Computed values

1. DyFe2O6 (P-31m, no. 162): PBEsol unit-cell volume 96.70 Å³, number of formula units Z 1, volume per atom 10.74 Å³